Computed values

r²SCAN predicts that orthorhombic GaSc4GeN (space group No. 63) has an electrons per atom (filled shells, Ge 4s) of 1.5, a band centre from the Fermi level (filled shells, Ge 4s) of -8.75 eV, an electrons per atom (filled shells, Ge 4p) of 3.5, a band centre from the Fermi level (filled shells, Ge 4p) of -2.37 eV, an electrons per atom (filled shells, N 2p) of 4.2 and a band centre from the Fermi level (filled shells, N 2p) of -4.59 eV. DD-PBE0 predicts that Mg4Se3Te (space group Cm) has a calculated band gap of 3.39 eV. r²SCAN predicts that triclinic Zr3PtSr4O12(100) surface (space group No. 2) (O termination above O and O, from the bulk band edges) has a surface electron affinity of 3.22 eV. PBEsol gives CaCd2Al2Se6 (space group P1) a formation energy of -0.86 eV/atom. r2SCAN shifted to the HSE06 gap gives RbHg2GaF8 (space group P-1) a refractive index at 589 nm (at 21° from b) of 1.60, a refractive index at 589 nm (nearly perpendicular to the bc plane) of 1.60 and a refractive index at 589 nm (at 46° from c) of 1.68. r2SCAN+rVV10 predicts that glassy C74Si26 (ρ = 2.284 g/cm³) (remark: a learned potential made the glass) has a Young's modulus of 191.528 GPa, a mean coordination of 3.390, a mean bond length of 1.720 Å, a formation energy of 0.537 eV/atom and a pressure of -2.061 GPa. HSE06 gives tetragonal In2BePo4 (space group No. 82) a calculated least direct gap of 0.86 eV and a calculated band gap with spin-orbit coupling of 0.00 eV. PBE gives monoclinic Nb2K3AsSe11 (space group No. 9) a lattice constant a of 15.226 Å, a lattice constant b of 13.482 Å, a lattice constant c of 10.042 Å and a cell angle β of 98.87 degrees. r²SCAN gives LaYO2(O2) (space group Cm) a mean Bader charge (La) of 2.13 e, a mean Bader charge (Y) of 2.24 e and a mean Bader charge (O) of -1.09 e. r2SCAN+U gives orthorhombic UOCl2 (space group No. 55) an electron effective mass of 35.00 m_e. vdW-DF3-opt2 gives tetragonal ZrHf5Sc2N8 (space group No. 139) (under 6 GPa) a density of states within about 0.4 eV of the Fermi level of 0.282 states/eV per atom. r2SCAN+rVV10 gives monoclinic RuAgTl2Cl6 (space group No. 12) an energy above hull of 18 meV/atom, a cohesive energy of 3.22 eV/atom, a density of 5.57 g/cm³ and a formation energy with spin-orbit coupling of -0.934 eV/atom.